C2H5KN3O4PS [P-1, #2], n-type carriers by r2SCAN + spin-orbit coupling → S (300 K, doping 1e+18 cm⁻³) -688 μV K⁻¹, S (300 K, doping 1e+19 cm⁻³) -489 μV K⁻¹, S (300 K, doping 1e+20 cm⁻³) -292 μV K⁻¹, S (300 K, doping 1e+21 cm⁻³) -101 μV K⁻¹
YCuPb [P6_3mc, #186], n-type carriers by r2SCAN + spin-orbit coupling (remark: The undoped crystal's own electrons and holes change the coefficient by 10 μV/K or more up to 10²¹ per cm³ at 300 K, up to 10²¹ at 600 K and up to 10²¹ at 900 K, and the second set's often at heavier doping and lower temperature too. Those values hang on the overlap, and on giving electrons and holes the same relaxation time. r2SCAN can close a real gap. HSE06 gives these bands no gap) → S (300 K, doping 1e+18 cm⁻³) -17 μV K⁻¹, S (300 K, doping 1e+19 cm⁻³) -17 μV K⁻¹, S (300 K, doping 1e+20 cm⁻³) -17 μV K⁻¹, S (300 K, doping 1e+21 cm⁻³) -16 μV K⁻¹
Ba4BiAsO [I4mm, #107], n-type carriers by r2SCAN + spin-orbit coupling (remark: The undoped crystal's own electrons and holes change the coefficient by 10 μV/K or more up to 10¹⁸ per cm³ at 600 K and up to 10¹⁹ at 900 K, and the second set's often at heavier doping and lower temperature too. Those values hang on the gap, and on giving electrons and holes the same relaxation time. r2SCAN usually makes a gap too narrow. HSE06 gives these bands a gap of 0.70 eV) → S (300 K, doping 1e+18 cm⁻³) -340 μV K⁻¹, S (300 K, doping 1e+19 cm⁻³) -160 μV K⁻¹, S (300 K, doping 1e+20 cm⁻³) -50 μV K⁻¹, S (300 K, doping 1e+21 cm⁻³) -36 μV K⁻¹
BaNb2O6 [Pmma, #51], hole transport by r2SCAN + spin-orbit coupling → S (300 K, doping 1e+18 cm⁻³) 724 μV K⁻¹, S (300 K, doping 1e+19 cm⁻³) 526 μV K⁻¹, S (300 K, doping 1e+20 cm⁻³) 331 μV K⁻¹, S (300 K, doping 1e+21 cm⁻³) 149 μV K⁻¹